Computed values

Compound, Symmetry, System, Functional, WF [eV]
tetragonal HfFeGa₅ (100) surface, P4/mmm, "outermost layer 3 Ga, subsurface HfFeGa₂", r²SCAN, 4.74